First-principles data

NbBaF₆ (#148)
functional: r2SCAN
volume of the unit cell (hexagonal axes, 24 atoms): 353.5 Å³